Calculated properties

trigonal Ga2AlP2Sb (P3m1) was studied in PET-MAD-S 1.6 (machine-learned potential), where its unit cell volume equals 138.2 Å³, its number of atoms in the cell equals 6 and its volume per atom equals 23.03 Å³.
tetragonal AuNiSn (I4/mmm) was studied in DFT (PBEsol), where its cell volume equals 203.5 Å³ and its number of atoms in the cell equals 12.
Within DFT (PBE), tetragonal TmMn4P2 (P4_2/mnm) is found to have a cell volume V (14 atoms) of 177.8 Å³.
LiHg2Tl (Fm-3m) was studied in r2SCAN meta-GGA, where its cell volume V (16 atoms) equals 380.5 Å³ and its volume per atom equals 23.78 Å³.
hexagonal Hf5CuSn3 (P6_3/mcm) was studied in DFT (PBEsol), where its volume of the conventional unit cell (Z = 2) equals 358.4 Å³.
V4Si3Sb5 (P-4m2) was studied in DFT (PBE), where its volume of the unit cell equals 211.9 Å³ and its number of formula units Z equals 1.
Within MACE-MPA-0 (machine-learned potential), hexagonal RuIr (P-6m2) is found to have a cell volume V (2 atoms) of 28.20 Å³ and a volume per atom of 14.10 Å³.
Within r2SCAN+rVV10, monoclinic CaMg2Zn12GeF32 (C2) is found to have a cell volume of 1112 Å³ and a number of atoms in the cell of 96.
ScYGaN3 (Cm) was studied in SevenNet-l3i5 (machine-learned potential), where its unit cell volume (Z = 4) equals 344.9 Å³.
Within DFT (PBEsol), monoclinic In3GaAsP3 (Pm) is found to have a volume of the unit cell of 197.5 Å³ and a number of formula units Z of 1.
rhombohedral NbFeC2 (R-3m) was studied in r2SCAN meta-GGA, where its volume of the conventional unit cell (hexagonal axes) equals 115.0 Å³ and its number of formula units Z equals 3.
rhombohedral YCdInO4 (R3m) was studied in SevenNet-0 (machine-learned potential), where its unit cell volume (hexagonal axes) equals 328.3 Å³, its number of formula units Z equals 3 and its volume per atom equals 15.63 Å³.